Computed values

Formula; Space group; Functional; Result
orthorhombic GaIrS; Pmn2₁; r2SCAN meta-GGA; "gap slope with pressure -14.8 meV/GPa; theoretical gap slope with log volume 2.10 eV; theoretical least direct gap slope with log volume -0.10 eV; hydrostatic bulk modulus 142 GPa"
monoclinic BaF₈In₂; C2/m; r2SCAN meta-GGA; "gap slope with pressure 61.0 meV/GPa; theoretical gap slope with log volume -6.34 eV; theoretical least direct gap slope with log volume -6.50 eV; hydrostatic bulk modulus 104 GPa"
orthorhombic Ca₂MnSb₂; Cmc2₁; r2SCAN+rVV10; "gap slope with pressure -131 meV/GPa; theoretical gap slope with log volume 4.68 eV; theoretical least direct gap slope with log volume 3.91 eV; log moment slope with log volume 0.14; hydrostatic bulk modulus 35.6 GPa"
tetragonal FeIn₂O₄; I4₁/amd; r2SCAN+U; "gap slope with pressure 2.8 meV/GPa; theoretical gap slope with log volume -0.43 eV; theoretical least direct gap slope with log volume -0.63 eV; log moment slope with log volume 0.02; hydrostatic bulk modulus 154 GPa"
bromosodalite (Al₃BrNa₄O₁₂Si₃); -; r2SCAN meta-GGA; "gap slope with pressure 85.9 meV/GPa; theoretical gap slope with log volume -5.12 eV; theoretical least direct gap slope with log volume -5.12 eV; hydrostatic bulk modulus 59.6 GPa"
monoclinic C₃₂H₂₀Co₂N₂O₈; C2/m; r2SCAN+rVV10; "gap slope with pressure -26.1 meV/GPa; theoretical gap slope with log volume 0.45 eV; theoretical least direct gap slope with log volume 0.41 eV; hydrostatic bulk modulus 17.1 GPa"
monoclinic GeSnSr₂Te₄; P2/m; r2SCAN+rVV10; "gap slope with pressure -10.5 meV/GPa; theoretical gap slope with log volume 0.44 eV; theoretical least direct gap slope with log volume 0.44 eV; hydrostatic bulk modulus 41.9 GPa"
colquiriite-type CaF₆LiNi; -; r2SCAN+U; "gap slope with pressure -7.6 meV/GPa; theoretical gap slope with log volume 0.54 eV; theoretical least direct gap slope with log volume 0.53 eV; log moment slope with log volume 0.01; hydrostatic bulk modulus 70.7 GPa"